{"formula": "CsSnI3", "sg": "Pnma", "case": "on the r2SCAN+rVV10 structure", "xc": "G0W0@PBE", "remark": "it relaxed far from the starting structure", "calculated band gap [eV]": 1.41}
{"formula": "Sr₂Rh₃PdSb₄", "sg": "#115", "xc": "DFT-r2SCAN", "electrons per atom (filled shells, Rh 4d)": 8.6, "band centre from the Fermi level (filled shells, Rh 4d) [eV]": -2.49, "electrons per atom (filled shells, Pd 4d)": 9.4, "band centre from the Fermi level (filled shells, Pd 4d) [eV]": -3.35, "electrons per atom (filled shells, Sb 5s)": 1.6, "band centre from the Fermi level (filled shells, Sb 5s) [eV]": -10.00}
{"formula": "Ca₅Ni₂Sb", "sg": "#140", "xc": "DFT-r2SCAN", "states at the Fermi level per eV per atom of its element (Ca 3d)": 0.31, "states at the Fermi level per eV per atom of its element (Ni 3d)": 0.33, "states at the Fermi level per eV per atom of its element (Sb 5s)": 0.013, "states at the Fermi level per eV per atom of its element (Sb 5p)": 0.32}
{"formula": "Cu2ZrTeSe2", "sg": "C2/m", "case": "electrons", "xc": "HSE06 + spin-orbit coupling", "Seebeck coefficient at 900 K (doping 1e+18 per cm³) [μV/K]": 60, "Seebeck coefficient at 900 K (doping 1e+19 per cm³) [μV/K]": -336, "Seebeck coefficient at 900 K (doping 1e+20 per cm³) [μV/K]": -230, "Seebeck coefficient at 900 K (doping 1e+21 per cm³) [μV/K]": -64}